DFT results

Compound & Symmetry & expt. & Theory & Remark & Result \\
\hline
Zn3BeTe4 & P-43m & - & r2SCAN & - & density ρ 5.50 g cm⁻³; decomposition energy (negative if stable) 12 meV/atom; cohesive energy Ec 2.69 eV per atom \\
Sb₅₅Te₄₀S₅ glass & - & - & r2SCAN+rVV10 & a learned potential made the glass & density ρ 5.889 g cm⁻³; modulus of elasticity in tension 24.396 GPa; average atomic coordination 2.770; average nearest-neighbor bond length 2.876 Å; formation energy per atom 0.023 eV per atom \\
tetragonal Pd₂SrGe₂ & I4/mmm & - & r2SCAN & - & density ρ 7.44 g cm⁻³; decomposition energy (negative if stable) -30 meV/atom; cohesive energy Ec 4.28 eV per atom; density of states at the Fermi energy 0.53 per eV per atom \\
monoclinic dipotassium tetrathionate & Cc & density = 2.29 g/cm³ & r2SCAN & - & density ρ 2.28 g cm⁻³ \\
SiO₂-GeO₂ glass (30 mol% GeO₂, balance SiO₂) & - & - & r2SCAN+rVV10 & a learned potential made the glass & density ρ 2.725 g cm⁻³; modulus of elasticity in tension 62.548 GPa; average coordination number of the cations 4.010; average nearest-neighbor bond length 1.659 Å; formation energy per atom -2.581 eV per atom \\
Au3Ni & P63/mmc & - & r2SCAN & - & density ρ 17.05 g cm⁻³; mean nearest-neighbor separation 2.766 Å; lattice parameter a 5.613 Å; unit-cell edge length c 4.638 Å; average Ni-site bond length (12 nearest neighbors) 2.809 Å \\
Co₅₅B₃₀P₉Sc₆ glass & - & - & r2SCAN & a learned potential made the glass & density ρ 7.01 g cm⁻³ \\
cubic Fe₄ZrSc & F4̄3m & - & r2SCAN & - & density ρ 6.76 g cm⁻³; decomposition energy (negative if stable) -11 meV/atom; cohesive energy Ec 4.94 eV per atom; density of states at the Fermi energy 0.34 per eV per atom \\
monoclinic AsSe₂ & C2 & - & r2SCAN+rVV10 & - & density ρ 4.83 g cm⁻³; decomposition energy (negative if stable) 14 meV/atom; cohesive energy Ec 2.92 eV per atom \\
trigonal V₇Ti₅ & P3̄m1 & - & r2SCAN & - & density ρ 5.36 g cm⁻³ \\
triclinic ZrGaAuO₄ & P1̄ & - & r2SCAN & - & density ρ 7.86 g cm⁻³; decomposition energy (negative if stable) 116 meV/atom; cohesive energy Ec 5.58 eV per atom \\
monoclinic ZrYAsS₅ & P2₁/c & - & r2SCAN+rVV10 & - & density ρ 4.08 g cm⁻³; decomposition energy (negative if stable) 92 meV/atom; cohesive energy Ec 5.01 eV per atom \\
orthorhombic Cu₃Co & Cmmm & - & PBEsol & - & density ρ 9.357 g cm⁻³; mean nearest-neighbor separation 2.445 Å; lattice parameter a 5.045 Å; unit cell dimension b 7.181 Å; unit-cell edge length c 2.445 Å; average Cu-site bond length (12 nearest neighbors) 2.502 Å \\
amorphous Si89Zr11 oxynitride with 76% N & - & - & r2SCAN+rVV10 & a learned potential made the glass & density ρ 3.30 g cm⁻³ \\
monoclinic InCu₃O₆ & P2₁/c & - & r2SCAN & - & density ρ 6.25 g cm⁻³; decomposition energy (negative if stable) 129 meV/atom; cohesive energy Ec 3.92 eV per atom; density of states at the Fermi energy 0.19 per eV per atom \\
alpha-Al₁₁La₃ & - & - & r2SCAN & - & density ρ 4.03 g cm⁻³; decomposition energy (negative if stable) -2 meV/atom; cohesive energy Ec 4.08 eV per atom; density of states at the Fermi energy 0.25 per eV per atom \\
monoclinic V₃InCd₂Ag₂O₁₂ & Cc & - & r2SCAN & - & density ρ 5.51 g cm⁻³; decomposition energy (negative if stable) 4 meV/atom; cohesive energy Ec 4.83 eV per atom \\
tetragonal Si₂SeS₃ & P4₂/nmc & - & r2SCAN+rVV10 & - & density ρ 2.76 g cm⁻³; decomposition energy (negative if stable) 30 meV/atom; cohesive energy Ec 4.25 eV per atom \\
trigonal TaHfBa₂O₆ & P3̄m1 & - & r2SCAN & - & density ρ 8.58 g cm⁻³; decomposition energy (negative if stable) 25 meV/atom; cohesive energy Ec 6.94 eV per atom; density of states at the Fermi energy 0.09 per eV per atom \\
amorphous Zn46Ga35Sn19 oxide & - & - & r2SCAN+rVV10 & a learned potential made the glass & density ρ 5.72 g cm⁻³ \\
Fe₇₆B₁₆Si₈ glass & - & - & r2SCAN & a learned potential made the glass & density ρ 7.13 g cm⁻³ \\
monoclinic WSnTiO₇ & P2₁/c & - & r2SCAN+rVV10 & - & density ρ 6.73 g cm⁻³; decomposition energy (negative if stable) 15 meV/atom; cohesive energy Ec 6.19 eV per atom \\
rhombohedral Zr₁₂CsSb₈N₈ & R3̄m & - & r2SCAN & - & density ρ 6.11 g cm⁻³; decomposition energy (negative if stable) 115 meV/atom; cohesive energy Ec 5.66 eV per atom; density of states at the Fermi energy 0.28 per eV per atom \\
LaSbSe & C2/m & - & r2SCAN+rVV10 & - & density ρ 6.73 g cm⁻³; decomposition energy (negative if stable) 5 meV/atom; cohesive energy Ec 5.01 eV per atom; density of states at the Fermi energy 0.00 per eV per atom \\